First-principles data

compound & theory & remark & result \\
\hline
W$_{3}$Hf deposited on amorphous Al$_{2}$O$_{3}$ & DFT (r2SCAN) & a learned potential made the glass & Φ$_{m}$,vac (separated metal slab) 3.643 eV; work of separation with slabs frozen at the interface geometry 2.764 J/m² \\
largely disordered LaTa deposited on amorphous ZrO$_{2}$ & DFT (r2SCAN) & a learned potential made the glass & Φ$_{m}$,vac (separated metal slab) 2.912 eV; work of separation with slabs frozen at the interface geometry 4.533 J/m² \\
Ga$_{3}$Cr deposited on amorphous HfSiO$_{4}$ & DFT (r2SCAN) & a learned potential made the glass & Φ$_{m}$,vac (separated metal slab) 4.31 eV; work of separation with slabs frozen at the interface geometry 0.455 J/m² \\
crystalline Rh$_{3}$Mo deposited on amorphous Al$_{2}$O$_{3}$, with 2 O/nm² at the interface & DFT (r2SCAN) & a learned potential made the glass & Φ$_{m}$,vac (separated metal slab) 5.425 eV; work of separation with slabs frozen at the interface geometry 1.969 J/m² \\
GaPt deposited on amorphous ZrO$_{2}$ & DFT (r2SCAN) & a learned potential made the glass & Φ$_{m}$,vac (separated metal slab) 4.473 eV; work of separation with slabs frozen at the interface geometry 1.314 J/m² \\
HfSi on amorphous Al2O3 & DFT (r2SCAN) & a learned potential made the glass & Φ$_{m}$,vac (separated metal slab) 3.63 eV; work of separation with slabs frozen at the interface geometry 1.90 J/m² \\
W deposited on amorphous HfSiO$_{4}$ & DFT (r2SCAN) & a learned potential made the glass & Φ$_{m}$,vac (separated metal slab) 4.211 eV; work of separation with slabs frozen at the interface geometry 1.944 J/m² \\
crystalline ReW deposited on amorphous Al$_{2}$O$_{3}$, with 4.5 O/nm² at the interface & DFT (r2SCAN) & a learned potential made the glass & Φ$_{m}$,vac (separated metal slab) 5.545 eV; work of separation with slabs frozen at the interface geometry 2.760 J/m² \\
AlRu deposited on amorphous Al$_{2}$O$_{3}$ & DFT (r2SCAN) & a learned potential made the glass & Φ$_{m}$,vac (separated metal slab) 4.15 eV; work of separation with slabs frozen at the interface geometry 1.89 J/m² \\
CrTi deposited on amorphous HfO$_{2}$ & DFT (r2SCAN) & a learned potential made the glass & Φ$_{m}$,vac (separated metal slab) 3.56 eV; work of separation with slabs frozen at the interface geometry 3.69 J/m² \\
La$_{3}$V deposited on amorphous ZrO$_{2}$ & DFT (r2SCAN) & a learned potential made the glass & Φ$_{m}$,vac (separated metal slab) 2.837 eV \\
crystalline AgW deposited on amorphous Al$_{2}$O$_{3}$, with 4.5 O/nm² at the interface & DFT (r2SCAN) & a learned potential made the glass & Φ$_{m}$,vac (separated metal slab) 5.019 eV; work of separation with slabs frozen at the interface geometry 2.048 J/m² \\
Al3Zr on amorphous Al2O3 & DFT (r2SCAN) & a learned potential made the glass & Φ$_{m}$,vac (separated metal slab) 4.107 eV; work of separation with slabs frozen at the interface geometry 1.588 J/m² \\
crystalline Mo$_{3}$WC$_{4}$ deposited on amorphous ZrO$_{2}$ & DFT (r2SCAN) & a learned potential made the glass & Φ$_{m}$,vac (separated metal slab) 4.151 eV; work of separation with slabs frozen at the interface geometry 1.491 J/m² \\
LaSi on amorphous HfO2 & DFT (r2SCAN) & a learned potential made the glass & Φ$_{m}$,vac (separated metal slab) 2.63 eV; work of separation with slabs frozen at the interface geometry 2.87 J/m² \\
Y$_{3}$Cd deposited on amorphous ZrO$_{2}$ & DFT (r2SCAN) & a learned potential made the glass & Φ$_{m}$,vac (separated metal slab) 3.085 eV \\